Simulation summary

## Cu1 Ni1 Pt1 (space group Imm2, orthorhombic)
r2SCAN results
resistivity times mean free path along worst axis: 11.0 ×10⁻¹⁶ Ω m²
spin polarisation of current: 48 %

## Ba6Pt2As (space group C2/m)
r2SCAN+rVV10 results
states at Fermi level with spin-orbit coupling: 0.46 per eV per atom